Calculated properties

At the r2SCAN meta-GGA level, epsilon-titanium monoxide shows a plasma frequency along the a axis of 1.9 eV and a Drude plasma energy ħω_p in the c direction of 1.9 eV. According to r2SCAN meta-GGA, Hf3Ge2 (P4/mbm) has a plasma frequency along the a axis of 3.3 eV and a Drude plasma energy ħω_p in the c direction of 3.7 eV. At the r2SCAN meta-GGA level, BaSn3 (P6_3/mmc) shows a ħω_p of 5.2 eV, an rms Fermi velocity √⟨v_F²⟩ of 0.94 ×10⁶ m/s, an Allen–Dynes logarithmically averaged phonon energy of 7.1 meV, an α²F(ω)/ω-weighted RMS phonon energy of 8.7 meV, an Eliashberg function moment 2∫ω α²F(ω) dω of 58 meV² and a phonon energy at 50% of the integrated e-ph coupling strength λ of 7.7 meV. According to r2SCAN meta-GGA, ScZr2Ru4Ga (R-3m) has a plasma frequency along the a axis of 4.0 eV and a Drude plasma energy ħω_p in the c direction of 4.3 eV. According to PBEsol+SOC, D019 Ni3Sn has a ħω_p of 4.0 eV, an rms Fermi velocity √⟨v_F²⟩ of 0.37 ×10⁶ m/s, an Allen–Dynes logarithmically averaged phonon energy of 18 meV, an α²F(ω)/ω-weighted RMS phonon energy of 20 meV, an Eliashberg function moment 2∫ω α²F(ω) dω of 61 meV² and a phonon energy at 50% of the integrated e-ph coupling strength λ of 19 meV. According to r2SCAN meta-GGA, HoAu2 (I4/mmm) has a ħω_p of 5.1 eV, an rms Fermi velocity √⟨v_F²⟩ of 0.79 ×10⁶ m/s, a density of states at the Fermi level for both spins of 0.33 per eV per atom, a λ of 0.22, an electron–phonon transport coupling constant λtr of 0.22 and a phonon energy at which the cumulative transport electron-phonon coupling reaches half its total of 8.7 meV.